When V_K^{×} in K3PtH5 (space group P4/mbm) (site 4h at 0.18 0.68 0.5, K-rich) is calculated with DFT (r2SCAN), the defect formation enthalpy ΔH_f is 3.3 eV.
We ran DFT (r2SCAN) on V_O^{×} in berlinite-type boron phosphate (site 6c at 0.12 0.72 0.78, O-rich) and found that its defect formation enthalpy ΔH_f is 5.1 eV.
When H_i^{×} in V2NbMoTe8 (space group Pmm2) (24-atom cell, from the pure elements) is calculated with rVV10, the defect formation enthalpy ΔH_f is -0.4 eV.
We ran hybrid DFT (HSE06) on a neutral W vacancy (next to 5 Mo and 3 W) in W4Mo3 (space group R3m) (28-atom cell, Mo-rich) (remark: doubtful: it includes the strain energy of another functional's geometry) and found that its defect formation enthalpy ΔH_f is 4.0 eV.
We ran DFT (r2SCAN) on a neutral Si vacancy in Ac2Si2S7 (space group P-1) (Si-rich) and found that its defect formation enthalpy ΔH_f is 3.7 eV.
We ran MACE-MPA-0 (machine-learned potential) on P_As^{×} (site 4 of 4) in In7PAs4Sb2 (space group P1) (28-atom cell, from the pure elements) and found that its defect formation enthalpy ΔH_f is 0.1 eV.
When a neutral Se-on-Mo antisite in WMoSe4 (space group R3m) (24-atom cell, from the pure elements) is calculated with DFT-PBEsol (remark: doubtful: it includes the strain energy of another functional's geometry), the defect formation enthalpy ΔH_f is 5.0 eV.
We ran optB88-vdW on a neutral In vacancy in CaZnIn (space group Pnma) (24-atom cell, from the pure elements) (remark: doubtful: it includes the strain energy of another functional's geometry) and found that its defect formation enthalpy ΔH_f is 1.5 eV.
When a neutral Y vacancy in Ba2YAuO6 (space group Fm-3m) (40-atom cell, from the pure elements) is calculated with hybrid DFT (HSE06) (remark: doubtful: it includes the strain energy of another functional's geometry), the defect formation enthalpy ΔH_f is 14.0 eV.
When Hg_Ba^{×} (7-fold site) in Ba2HgSb2 (space group Cmc2_1) (30-atom cell, from the pure elements) is calculated with DFT (r2SCAN), the defect formation enthalpy ΔH_f is 3.2 eV.
When a neutral Al-on-Zn antisite in Ba4ZnAl (space group P4/mmm) (24-atom cell, from the pure elements) is calculated with MACE-MPA-0 (machine-learned potential), the defect formation enthalpy ΔH_f is 0.2 eV.